DFT results

We ran optB88-vdW on HfS2O6 [P-3m1] and found that its unit-cell volume is 130.5 Å³ and its number of formula units Z is 1.

We ran r²SCAN+rVV10 on orthorhombic CsAgICl [No. 36] and found that its unit-cell volume is 549.9 Å³ and its number of formula units Z is 4.

When monoclinic P2O2F4 [No. 4] is calculated with PBE+D3, the unit cell volume is 262.4 Å³, the number of formula units Z is 2 and the volume per atom is 16.40 Å³.

When hexagonal barium manganese technetium oxide Ba2MnTcO6 [No. 194] is calculated with r²SCAN+U, the volume of the unit cell (Z = 4) is 516.4 Å³.

We ran r²SCAN on tetragonal intermetallic Ta19Nb4TlBi [No. 99] and found that its cell volume V is 475.3 Å³ and its number of formula units Z is 1.

When tetragonal Li2PbGeS4 [No. 121] is calculated with r²SCAN, the cell volume (Z = 2) is 334.9 Å³.

We ran LDA on CsCl-type cobalt aluminide and found that its cell volume is 21.67 Å³ and its number of formula units Z is 1.

We ran PET-OMAD-S (machine-learned potential) on cubic tin silicide Sn7Si [No. 215] and found that its unit cell volume is 261.2 Å³ and its number of formula units Z is 1.

When cubic intermetallic SrSn3 [No. 221] is calculated with WC, the conventional cell volume (4 atoms) is 112.6 Å³ and the volume per atom is 28.16 Å³.

When alpha-CF4 [C2/c] is calculated with r²SCAN+D4, the unit-cell volume is 251.3 Å³, the number of atoms in the cell is 20 and the volume per atom is 12.56 Å³.

We ran PET-OMat-S (machine-learned potential) on tetragonal zinc tungstate [No. 88] and found that its cell volume V (24 atoms) is 279.8 Å³.

We ran PBEsol on CuAg6Sb2 [P-62m] and found that its volume of the conventional unit cell (9 atoms) is 169.8 Å³.

When rhombohedral AlGeSb [No. 166] is calculated with HSE06, the cell volume (hexagonal axes, Z = 6) is 497.2 Å³.

When tetragonal intermetallic Zr4IrBi2 [No. 140] is calculated with r²SCAN, the unit-cell volume is 674.2 Å³ and the number of atoms in the cell is 28.

When orthorhombic magnesium cobalt fluoride MgCoF5 [No. 71] is calculated with r²SCAN+U, the volume of the unit cell is 175.4 Å³ and the number of atoms in the cell is 14.

When orthorhombic intermetallic SrPdPb [No. 62] is calculated with PBE, the volume of the conventional unit cell is 321.4 Å³ and the number of atoms in the cell is 12.